DFT results

Q: What does r2SCAN meta-GGA give for Ag2Al5 (C2/m)?
A: The 46 component of the elastic stiffness tensor in Voigt notation is 0.8 GPa.

Task: estimate the r2SCAN meta-GGA result for Ti3MoPd2 (Cmmm).
Answer: real part of the relative permittivity at 633 nm 4.8 and optical dielectric constant (imaginary part, 633 nm) 27

Q: What does r2SCAN, with HSE06's ε∞ give for SrFeSbO5 (C2/c)?
A: The maximum zone-center phonon frequency with LO-TO splitting is 814 cm^-1 and the zero-frequency birefringence is 0.7.

Q: What does r2SCAN meta-GGA give for Zn4O2NF (Pc)?
A: The mean atomic volume is 12.4 Å^3/atom.

Q: What does HSE06 hybrid DFT give for Na2In2(HPO4)4·H2O (P-1)?
A: The calculated electronic band gap is 5.99 eV.

Q: What does DFT (PBEsol) give for CoSi2Al6 (P-62m)?
A: The minimum optical phonon frequency ω_min at the Γ point (imaginary modes negative) is 152.6 cm^-1, the ρab (phonon-limited, 300 K) is 17.95 micro-ohm cm, the phonon-induced electrical resistivity in the c direction at 300 K is 6.536 micro-ohm cm, the electron-phonon coupling constant λ is 0.272 and the average distance an electron travels between collisions at 300 K is 16.15 nm.

Q: What does r2SCAN+U+rVV10 give for KVI4 (P-1)?
A: The valence-band density-of-states effective mass is 2.0 mₑ, the 300 K effective density of valence-band states NV is 6.9e+19 cm⁻³ and the energy separation to the next valence band of the same spin is 0.07 eV.

Task: estimate the r2SCAN meta-GGA result for monoclinic KClO3.
Answer: energy separation between the two highest valence bands 0.00 eV